DFT results

According to DFT (r2SCAN), GdCuIn (space group P-62m, No. 189) has a V$_{zz}$(Gd) of 3.74 ×10²¹ V/m², an electric field gradient asymmetry η at the gadolinium nucleus of 0.41, an absolute value of the nuclear quadrupole coupling constant of gadolinium of 115 MHz, a highest pure quadrupole resonance frequency of gadolinium of 59.0 MHz, a V$_{zz}$(In) of 6.80 ×10²¹ V/m² and an electric field gradient asymmetry η at the indium nucleus of 0.21.
At the DFT (r2SCAN) level, Ca2IrCuAl4 (space group Amm2) shows a V$_{zz}$(Cu) of -1.90 ×10²¹ V/m², an absolute value of the nuclear quadrupole coupling constant of copper of 10.1 MHz and a highest pure quadrupole resonance frequency of copper of 5.06 MHz.
According to DFT (r2SCAN), Sc2CoAu (space group P4/mmm) has a V$_{zz}$(Sc) of 0.23 ×10²¹ V/m², an electric field gradient asymmetry η at the scandium nucleus of 0.00, an absolute value of the nuclear quadrupole coupling constant of scandium of 1.23 MHz, a highest pure quadrupole resonance frequency of scandium of 0.264 MHz, a V$_{zz}$(Co) of 1.44 ×10²¹ V/m² and an electric field gradient asymmetry η at the cobalt nucleus of 0.00.
According to DFT (r2SCAN), Li$_{2}$CrO$_{4}$ (lithium chromate) (space group R-3, No. 148) has a V$_{zz}$(Cr) of 1.00 ×10²¹ V/m², an electric field gradient asymmetry η at the chromium nucleus of 0.28, an absolute value of the nuclear quadrupole coupling constant of chromium of 3.62 MHz and a highest pure quadrupole resonance frequency of chromium of 1.83 MHz.
At the DFT (r2SCAN) level, LaPtCu (space group P-6m2, No. 187) shows a V$_{zz}$(La) of -3.86 ×10²¹ V/m², an electric field gradient asymmetry η at the lanthanum nucleus of 0.00, an absolute value of the nuclear quadrupole coupling constant of lanthanum of 19.2 MHz, a highest pure quadrupole resonance frequency of lanthanum of 4.12 MHz, a V$_{zz}$(Cu) of 7.18 ×10²¹ V/m² and an electric field gradient asymmetry η at the copper nucleus of 0.00.
According to DFT (r2SCAN), Ca2InAlF8 (space group P2/m) has a V$_{zz}$(Ca) of 3.32 ×10²¹ V/m², an electric field gradient asymmetry η at the calcium nucleus of 0.22, an absolute value of the nuclear quadrupole coupling constant of calcium of 3.28 MHz, a highest pure quadrupole resonance frequency of calcium of 0.699 MHz, a V$_{zz}$(In) of -9.15 ×10²¹ V/m² and an electric field gradient asymmetry η at the indium nucleus of 0.59.
At the r²SCAN+U+rVV10 level, K3Mn2Cl9 (space group C2/c) shows a V$_{zz}$(Mn) of -4.23 ×10²¹ V/m², an electric field gradient asymmetry η at the manganese nucleus of 0.41, an absolute value of the nuclear quadrupole coupling constant of manganese of 33.8 MHz and a highest pure quadrupole resonance frequency of manganese of 9.82 MHz.
According to DFT (r2SCAN), Ti6Pt7Al16 (space group Fm-3m) has a V$_{zz}$(Ti) of 1.55 ×10²¹ V/m², an electric field gradient asymmetry η at the titanium nucleus of 0.00, an absolute value of the nuclear quadrupole coupling constant of titanium of 9.26 MHz and a highest pure quadrupole resonance frequency of titanium of 1.98 MHz.
At the DFT (r2SCAN) level, KOsTeO$_{6}$ (space group P312, No. 149) shows a V$_{zz}$(O) of 9.25 ×10²¹ V/m², an electric field gradient asymmetry η at the oxygen nucleus of 0.80, an absolute value of the nuclear quadrupole coupling constant of oxygen of 5.73 MHz and a highest pure quadrupole resonance frequency of oxygen of 1.57 MHz.
At the DFT (r2SCAN) level, La$_{2}$Ni$_{4}$AuSi$_{3}$ (space group P-4m2, No. 115) shows a V$_{zz}$(La) of -4.49 ×10²¹ V/m², an electric field gradient asymmetry η at the lanthanum nucleus of 0.48, an absolute value of the nuclear quadrupole coupling constant of lanthanum of 22.4 MHz and a highest pure quadrupole resonance frequency of lanthanum of 4.68 MHz.
At the DFT (r2SCAN) level, HfSbAs (space group P4/nmm) shows a V$_{zz}$(Hf) of -7.17 ×10²¹ V/m², an electric field gradient asymmetry η at the hafnium nucleus of 0.00, an absolute value of the nuclear quadrupole coupling constant of hafnium of 584 MHz, a highest pure quadrupole resonance frequency of hafnium of 125 MHz, a V$_{zz}$(Sb) of 6.05 ×10²¹ V/m² and an electric field gradient asymmetry η at the antimony nucleus of 0.00.
According to r²SCAN+rVV10, C$_{14}$H$_{10}$O$_{4}$S$_{2}$ (space group C2/c, No. 15) has a V$_{zz}$(S) of -25.9 ×10²¹ V/m², an electric field gradient asymmetry η at the sulfur nucleus of 0.75, an absolute value of the nuclear quadrupole coupling constant of sulfur of 43.5 MHz and a highest pure quadrupole resonance frequency of sulfur of 23.7 MHz.
According to r²SCAN+rVV10, Cs3Pb2I2Cl5 (space group I4/mmm) has a V$_{zz}$(Pb) of -9.01 ×10²¹ V/m², an electric field gradient asymmetry η at the lead nucleus of 0.00, a V$_{zz}$(I) of 15.0 ×10²¹ V/m², an electric field gradient asymmetry η at the iodine nucleus of 0.00, an absolute value of the nuclear quadrupole coupling constant of iodine of 250 MHz and a highest pure quadrupole resonance frequency of iodine of 75.1 MHz.
According to r²SCAN+rVV10, C$_{10}$H$_{7}$FN$_{2}$O$_{2}$ (space group P2$_{1}$, No. 4) has a V$_{zz}$(F) of 27.1 ×10²¹ V/m² and an electric field gradient asymmetry η at the fluorine nucleus of 0.18.
At the r²SCAN+U level, Ba7CoV6O21Cl4 (space group Cmcm) shows a V$_{zz}$(Co) of 8.23 ×10²¹ V/m², an electric field gradient asymmetry η at the cobalt nucleus of 0.43, an absolute value of the nuclear quadrupole coupling constant of cobalt of 83.5 MHz and a highest pure quadrupole resonance frequency of cobalt of 17.6 MHz.
According to r²SCAN+rVV10, C12H12AgN3O3S (space group P-1) has a V$_{zz}$(Ag) of 8.25 ×10²¹ V/m², an electric field gradient asymmetry η at the silver nucleus of 0.67, a V$_{zz}$(S) of -23.0 ×10²¹ V/m², an electric field gradient asymmetry η at the sulfur nucleus of 0.62, an absolute value of the nuclear quadrupole coupling constant of sulfur of 38.6 MHz and a highest pure quadrupole resonance frequency of sulfur of 20.5 MHz.
According to r²SCAN+U, Rb$_{2}$Fe(SO$_{4}$)$_{2}$·6H$_{2}$O Tutton salt has a V$_{zz}$(S) of -0.70 ×10²¹ V/m², an electric field gradient asymmetry η at the sulfur nucleus of 0.48, an absolute value of the nuclear quadrupole coupling constant of sulfur of 1.18 MHz and a highest pure quadrupole resonance frequency of sulfur of 0.612 MHz.
According to DFT (r2SCAN), PaO(PO4) (space group C2/c) has a V$_{zz}$(Pa) of 29.1 ×10²¹ V/m², an electric field gradient asymmetry η at the protactinium nucleus of 0.85, a V$_{zz}$(P) of 0.77 ×10²¹ V/m² and an electric field gradient asymmetry η at the phosphorus nucleus of 0.92.
At the r²SCAN+rVV10 level, NiTiTe$_{2}$ (space group Pmna, No. 53) shows a V$_{zz}$(Ni) of -1.45 ×10²¹ V/m², an electric field gradient asymmetry η at the nickel nucleus of 0.82, an absolute value of the nuclear quadrupole coupling constant of nickel of 5.69 MHz, a highest pure quadrupole resonance frequency of nickel of 3.15 MHz, a V$_{zz}$(Ti) of 4.00 ×10²¹ V/m² and an electric field gradient asymmetry η at the titanium nucleus of 0.23.
According to DFT (r2SCAN), K$_{2}$CdP$_{2}$O$_{7}$ (space group C2/c, No. 15) has a V$_{zz}$(K) of -1.34 ×10²¹ V/m², an electric field gradient asymmetry η at the potassium nucleus of 0.72, an absolute value of the nuclear quadrupole coupling constant of potassium of 1.95 MHz, a highest pure quadrupole resonance frequency of potassium of 1.06 MHz, a V$_{zz}$(Cd) of 4.45 ×10²¹ V/m² and an electric field gradient asymmetry η at the cadmium nucleus of 0.25.
At the DFT (r2SCAN) level, SrPdCu$_{2}$Si (space group Imm2, No. 44) shows a V$_{zz}$(Sr) of -2.26 ×10²¹ V/m², an electric field gradient asymmetry η at the strontium nucleus of 0.48, an absolute value of the nuclear quadrupole coupling constant of strontium of 16.6 MHz, a highest pure quadrupole resonance frequency of strontium of 2.72 MHz, a V$_{zz}$(Pd) of 9.49 ×10²¹ V/m² and an electric field gradient asymmetry η at the palladium nucleus of 0.25.
At the DFT (r2SCAN) level, Ra$_{2}$YbTaO$_{6}$ (space group Fm-3m, No. 225) shows a V$_{zz}$(Ra) of -0.28 ×10²¹ V/m², an electric field gradient asymmetry η at the radium nucleus of 0.00, a V$_{zz}$(Ta) of -0.51 ×10²¹ V/m², an electric field gradient asymmetry η at the tantalum nucleus of 0.00, an absolute value of the nuclear quadrupole coupling constant of tantalum of 39.2 MHz and a highest pure quadrupole resonance frequency of tantalum of 8.40 MHz.
At the r²SCAN+U level, Ca$_{2}$La$_{2}$CuTi$_{3}$O$_{12}$ (space group P4/mmm, No. 123) shows a V$_{zz}$(Ca) of 1.57 ×10²¹ V/m², an electric field gradient asymmetry η at the calcium nucleus of 0.00, an absolute value of the nuclear quadrupole coupling constant of calcium of 1.55 MHz, a highest pure quadrupole resonance frequency of calcium of 0.332 MHz, a V$_{zz}$(La) of 2.26 ×10²¹ V/m² and an electric field gradient asymmetry η at the lanthanum nucleus of 0.00.
At the r²SCAN+rVV10 level, Y$_{8}$GeP$_{3}$Te$_{4}$ (space group R-3m, No. 166) shows a V$_{zz}$(Ge) of 0.78 ×10²¹ V/m², an electric field gradient asymmetry η at the germanium nucleus of 0.00, an absolute value of the nuclear quadrupole coupling constant of germanium of 3.69 MHz, a highest pure quadrupole resonance frequency of germanium of 0.616 MHz, a V$_{zz}$(P) of -0.44 ×10²¹ V/m² and an electric field gradient asymmetry η at the phosphorus nucleus of 0.64.
At the DFT (r2SCAN) level, Zr$_{2}$Pd$_{2}$Al (space group C2/c, No. 15) shows a V$_{zz}$(Zr) of -2.47 ×10²¹ V/m², an electric field gradient asymmetry η at the zirconium nucleus of 0.78, an absolute value of the nuclear quadrupole coupling constant of zirconium of 10.5 MHz, a highest pure quadrupole resonance frequency of zirconium of 2.88 MHz, a V$_{zz}$(Pd) of 8.20 ×10²¹ V/m² and an electric field gradient asymmetry η at the palladium nucleus of 0.53.
According to DFT (r2SCAN), SrFeGe$_{3}$ (space group I4mm, No. 107) has a V$_{zz}$(Sr) of 0.91 ×10²¹ V/m², an electric field gradient asymmetry η at the strontium nucleus of 0.00, an absolute value of the nuclear quadrupole coupling constant of strontium of 6.70 MHz, a highest pure quadrupole resonance frequency of strontium of 1.12 MHz, a V$_{zz}$(Fe) of -2.65 ×10²¹ V/m² and an electric field gradient asymmetry η at the iron nucleus of 0.00.
According to DFT (r2SCAN), Y2AuAl (space group P4/mmm) has a V$_{zz}$(Y) of -1.49 ×10²¹ V/m², an electric field gradient asymmetry η at the yttrium nucleus of 0.80, a V$_{zz}$(Al) of 0.45 ×10²¹ V/m², an electric field gradient asymmetry η at the aluminum nucleus of 0.00, an absolute value of the nuclear quadrupole coupling constant of aluminum of 1.60 MHz and a highest pure quadrupole resonance frequency of aluminum of 0.479 MHz.
At the DFT (r2SCAN) level, MnRh$_{6}$Al$_{5}$ (space group Cmmm, No. 65) shows a V$_{zz}$(Mn) of -0.34 ×10²¹ V/m², an electric field gradient asymmetry η at the manganese nucleus of 0.29, an absolute value of the nuclear quadrupole coupling constant of manganese of 2.73 MHz and a highest pure quadrupole resonance frequency of manganese of 0.806 MHz.
At the DFT (r2SCAN) level, KZr(HPO$_{4}$)(PO$_{4}$) (space group P2/c, No. 13) shows a V$_{zz}$(Zr) of -1.15 ×10²¹ V/m², an electric field gradient asymmetry η at the zirconium nucleus of 0.34, an absolute value of the nuclear quadrupole coupling constant of zirconium of 4.90 MHz, a highest pure quadrupole resonance frequency of zirconium of 1.44 MHz, a V$_{zz}$(H) of 1.66 ×10²¹ V/m² and an electric field gradient asymmetry η at the hydrogen nucleus of 0.16.
At the DFT (r2SCAN) level, Ba$_{12}$Ag$_{6}$Sn (space group Im-3, No. 204) shows a V$_{zz}$(Sn) of 0.00 ×10²¹ V/m².
At the r²SCAN+rVV10 level, AgMgBr$_{3}$ (space group P-31m, No. 162) shows a V$_{zz}$(Br) of -11.7 ×10²¹ V/m², an electric field gradient asymmetry η at the bromine nucleus of 0.91, an absolute value of the nuclear quadrupole coupling constant of bromine of 87.2 MHz and a highest pure quadrupole resonance frequency of bromine of 49.3 MHz.
According to DFT (r2SCAN), NaTl$_{3}$F$_{6}$ (space group Fm-3m, No. 225) has a V$_{zz}$(Na) of 0.00 ×10²¹ V/m², a V$_{zz}$(F) of 8.13 ×10²¹ V/m² and an electric field gradient asymmetry η at the fluorine nucleus of 0.00.